{"formula": "Ti5MoCu2", "sg": "I4/mmm", "xc": "r2SCAN", "conventional cell volume [Å³]": 245.5, "number of formula units Z": 2}
{"formula": "InSbSeTe2", "sg": "R3m", "xc": "rVV10", "unit cell volume (hexagonal axes) [Å³]": 473.0, "number of formula units Z": 3, "volume per atom [Å³]": 31.53}
{"formula": "Ca3GaAs3", "sg": "Pnma", "xc": "r2SCAN", "cell volume V (Z = 4) [Å³]": 687.4}
{"formula": "CaZnF4", "sg": "Cmmm", "xc": "PBEsol", "unit cell volume (Z = 2) [Å³]": 162.1, "volume per atom [Å³]": 13.51}
{"formula": "ScIn5S4", "sg": "P63/mmc", "xc": "r2SCAN+rVV10", "volume of the conventional unit cell (20 atoms) [Å³]": 483.2, "volume per atom [Å³]": 24.16}
{"formula": "V3MoW", "sg": "Cmcm", "xc": "PET-OMAD-S (machine-learned potential)", "cell volume (Z = 4) [Å³]": 278.0, "volume per atom [Å³]": 13.90}
{"formula": "Pb4SnSe2Te3", "sg": "Imm2", "xc": "HSE06", "unit cell volume (20 atoms) [Å³]": 641.9}
{"formula": "Y2O2Te", "sg": "I4/mmm", "xc": "r2SCAN", "cell volume (Z = 2) [Å³]": 192.0, "volume per atom [Å³]": 19.20}
{"formula": "LaZnSbN", "sg": "R3m", "xc": "PBEsol", "unit cell volume (hexagonal axes, Z = 3) [Å³]": 268.2}
{"formula": "ordered Ga0.5In0.5S", "sg": "R3m", "xc": "PBEsol", "unit cell volume (hexagonal axes) [Å³]": 239.4, "number of atoms in the cell": 12}
{"formula": "RbCu6O8", "sg": "Pmmm", "xc": "r2SCAN", "volume of the conventional unit cell [Å³]": 841.8, "number of formula units Z": 4}
{"formula": "YGa3Al2N6", "sg": "P3m1", "xc": "r2SCAN", "cell volume (Z = 1) [Å³]": 144.6}
{"formula": "Hg4S2SeTe", "sg": "Pmmm", "xc": "LDA", "cell volume [Å³]": 178.7, "number of formula units Z": 1, "volume per atom [Å³]": 22.33}
{"formula": "Pd", "sg": "Fm-3m", "xc": "r2SCAN", "volume of the conventional unit cell (4 atoms) [Å³]": 59.95}
{"formula": "BiAlO3", "sg": "Pmm2", "xc": "WC", "unit cell volume [Å³]": 61.02, "number of atoms in the cell": 5, "volume per atom [Å³]": 12.20}
{"formula": "Li4OsH6", "sg": "R-3c", "xc": "r2SCAN", "unit cell volume (hexagonal axes) [Å³]": 587.4, "number of formula units Z": 6}
{"formula": "GaRuO4", "sg": "Cmmm", "xc": "r2SCAN", "volume of the unit cell (12 atoms) [Å³]": 125.3, "volume per atom [Å³]": 10.44}
{"formula": "Rb4MgO3", "sg": "P-1", "xc": "r2SCAN+rVV10", "unit-cell volume (Z = 2) [Å³]": 352.3, "volume per atom [Å³]": 22.02}
{"formula": "CdCl2-type NiCl2", "xc": "PET-OMat-S+D3(BJ) (machine-learned potential)", "conventional cell volume (hexagonal axes, 9 atoms) [Å³]": 174.3}
{"formula": "Mn2AuGe", "sg": "P4/mmm", "xc": "MS-B86bl", "unit-cell volume (4 atoms) [Å³]": 63.70}
{"formula": "YMoN3", "sg": "Ama2", "xc": "r2SCAN", "volume of the unit cell [Å³]": 292.2, "number of atoms in the cell": 20, "volume per atom [Å³]": 14.61}
{"formula": "BiSb3Te6", "sg": "Pm", "xc": "rVV10", "conventional cell volume (Z = 1) [Å³]": 347.1}
{"formula": "Zn18NiW17N36", "sg": "P3m1", "xc": "r2SCAN", "volume of the unit cell (72 atoms) [Å³]": 709.2}
{"formula": "Sr3NiVO7", "sg": "I4mm", "xc": "PBE+U", "cell volume V [Å³]": 311.5, "number of formula units Z": 2}